When orthorhombic C2GeTa4 in No. 63 is calculated with DFT-r2SCAN, the B_0 is 256 GPa. When tetragonal AlCu2Mo in No. 123 is calculated with DFT-HSE06, the B_0 is 172 GPa. When cubic AgBaP in No. 198 is calculated with r2SCAN+rVV10, the B_0 is 46 GPa. When GdRuGa3 in Pm-3m is calculated with DFT-r2SCAN, the B_0 is 118 GPa. We ran DFT-r2SCAN on tetragonal Co2MnTi in No. 123 and found that its B_0 is 169 GPa. We ran DFT-r2SCAN on monoclinic AgO5PZr in No. 15 and found that its B_0 is 95 GPa. We ran GFN1-xTB (tight binding) on trigonal As6Ga5In in No. 157 and found that its B_0 is 59 GPa. We ran DFT-PBEsol on Ti6AlSn in P-6m2 (1 + 1 superlattice) and found that its B_0 is 124 GPa.